Simulation summary

palmierite-type Ba3Nb2O8, Br_O center (2-fold site), 1 in 16 / r2SCAN / net spin moment of the cell 1 μB
tetragonal O4 S5 U5 (space group #139) / PBEsol / volume 16.9 Å³/atom
trigonal Cs3 F9 Na2 Sc1 (space group #164) / r2SCAN / quadrupole coupling size (Sc) 0.354 MHz / highest NQR line (Sc) 0.076 MHz
triclinic C22H40N2O4 (space group #2) / r²SCAN+rVV10 / energy above hull 91 meV/atom / cohesive energy 4.44 eV/atom / density 1.21 g/cm³
tetragonal Cr1 V5 W2 (space group #139), at 12 GPa / PBEsol+DMFT / largest lasting moment of a d shell in the paramagnet 0.280 μB / largest instantaneous moment of a d shell 1.980 μB / mass enhancement of the quasiparticles 1.213
Ag2HgGeSeS3 (space group Cm), electrons / r²SCAN + SOC (remark: The undoped crystal's own electrons and holes change the coefficient by 10 μV/K or more up to 10¹⁸ per cm³ at 600 K and up to 10¹⁹ at 900 K, and the second set's often at heavier doping and lower temperature too. Those values hang on the gap, and on giving electrons and holes the same relaxation time. r2SCAN usually makes a gap too narrow. HSE06 gives these bands a gap of 1.04 eV) / Seebeck coefficient at 300 K (doping 1e+18 per cm³) -213 μV/K / Seebeck coefficient at 300 K (doping 1e+19 per cm³) -75 μV/K / Seebeck coefficient at 300 K (doping 1e+20 per cm³) -25 μV/K
A15 Nb3Au(110) on top of cubic BaZrO3(110) / r²SCAN+rVV10 / shortest distance across 2.10 Å / interface dipole 1.47 eV
Sn2SeS3 (space group R-3m), -2.4% biaxial strain in the (0001) plane / r2SCAN (remark: doubtful) / static dielectric constant 13.1
tetragonal Ca2 Ge4 Mg1 Ni3 (space group #115) / r2SCAN / colour CIELAB (L*) 77 / colour CIELAB (a*) 1 / colour CIELAB (b*) 19 / colour CIELAB (C*) 19
monoclinic Ag5 Sb1 Te4 (space group #12) / r²SCAN+rVV10 / elastic constant (C44) 15.5 GPa / elastic constant (C55) 18.8 GPa / elastic constant (C66) 17.2 GPa / elastic constant (C15) -11.2 GPa / elastic constant (C25) -9.9 GPa / elastic constant (C35) -1.2 GPa
tetragonal Rh5 Ru4 (space group #139) / r2SCAN / mean Bader basin volume (Ru) 13.3 Å³ / mean Bader basin volume (Rh) 13.9 Å³
MgZn2Se3 (space group Cc) / r2SCAN (remark: signs depend on the cell's orientation) / piezoelectric strain coefficient (d11) 1.2 pC/N / piezoelectric strain coefficient (d12) -1.3 pC/N / piezoelectric strain coefficient (d13) 0.0 pC/N / piezoelectric strain coefficient (d15) 1.1 pC/N / piezoelectric strain coefficient (d24) 1.2 pC/N / piezoelectric strain coefficient (d26) -2.2 pC/N
trigonal SiTe2(01-11) on top of cubic GeTe(100) / r²SCAN+rVV10 (remark: this method failed a lab check: work of separation) / work of separation 0.30 J/m²
Ia-3 Lu2O3(110) on F-43m GaSb(110) / r²SCAN+rVV10 with HSE06 band edges / valence offset (film less substrate) -2.61 eV / conduction offset (film less substrate) 2.49 eV
Li2SrSnS4 (space group I-42m) / r2SCAN / rms displacement along one axis at 0 K (Li) 0.096 Å / rms displacement along one axis at 0 K (Sr) 0.047 Å / rms displacement along one axis at 0 K (Sn) 0.038 Å / rms displacement along one axis at 0 K (S) 0.056 Å
orthorhombic ordered CdTe0.75Se0.25 (space group #25), at 300 K / r²SCAN+rVV10 / cubic forces at classical thermal displacements percent of harmonic 24 / four phonon percent of heat carrying phonons scattering 29 / tunnelling percent of conductivity 3
hexagonal AlB2(0001) on top of hexagonal Ru(0001) / r²SCAN+rVV10 / work of separation 4.74 J/m² / shortest distance across 2.48 Å / contact potential -1.04 eV
orthorhombic Ba1 Bi2 Zn2 (space group #62) / r²SCAN+rVV10 / states at Fermi level with spin-orbit coupling 0.05 per eV per atom
Cu3WO6 (space group Pa-3) / r²SCAN+U / density 6.64 g/cm³ / energy above competing phases 21 meV/atom [measured: density = 6620 kg/m³]
orthorhombic As1 Sm1 Te1 (space group #62) / r²SCAN+rVV10 (remark: 4f levels left out) / energy above hull 0.0 meV/atom / density 7.48 g/cm³ / formation energy with spin-orbit coupling -1.431 eV/atom
cubic Co2 Hf1 In1 (space group #225) / optB86b-vdW / lowest optical phonon at the zone centre (negative if imaginary) 166.4 cm⁻¹
tetragonal Al1 Au1 Hf2 (space group #123) / r2SCAN / unscreened plasma energy of free electrons 4.71 eV / least unscreened plasma energy over polarisations 3.54 eV / lowest plasmon 14.68 eV / plasmonic quality −ε1/ε2 at 633 nm 0.14 / sunlight absorbed by an opaque piece 40 % / daylight through a 10 nm film 26 %
TiMoCu2Ge4 (space group P4mm) / PET-OMat-S (machine-learned potential) / lowest optical phonon at the zone centre (negative if imaginary) 89.90 cm⁻¹
amorphous SbTeS (atomic ratio Sb:Te:S = 21:14:65) / r²SCAN+rVV10 / density 3.830 g/cm³ / mean bond length 2.428 Å
hexagonal barium tin oxide (BaSnO3) (space group #194) / HSE06 / formation energy -2.23 eV/atom
monoclinic Mn3 O8 Te1 (space group #12) / HSE06 / theoretical least direct gap 2.31 eV / theoretical band gap with spin-orbit coupling 2.17 eV
BaSrMgS3 (space group Pnma) / HSE06 / theoretical band gap 3.42 eV
monoclinic Cl12 Mn1 V5 (space group #12) / r²SCAN+U+rVV10 / volume 21.8 Å³/atom
triclinic NbH10C4OS2Cl3 (space group #1) / r²SCAN+rVV10 shifted to the HSE06 gap / refractive index at long wavelengths 1.83 / electronic permittivity 3.36 / refractive index at 589 nm 1.88 / birefringence at long wavelengths 0.070 / birefringence at 589 nm 0.086 / Abbe number 23
hexagonal Fe2 Ga3 Ti3 (space group #189) / r2SCAN / states at the Fermi level per eV per atom of its element (Ti 3d) 0.61 / states at the Fermi level per eV per atom of its element (Fe 3d) 0.89 / states at the Fermi level per eV per atom of its element (Ga 4s) 0.035 / states at the Fermi level per eV per atom of its element (Ga 4p) 0.24
L12 PdCu3 (space group #221), As_Cu center, 3.7% As / PBEsol / density of states within about 0.4 eV of the Fermi level 0.329 states/eV per atom
tetragonal Br2 Rb1 Tl1 (space group #123) / r²SCAN+rVV10 / energy above hull 1 meV/atom / cohesive energy 3.01 eV/atom / density 5.82 g/cm³ / formation energy with spin-orbit coupling -1.424 eV/atom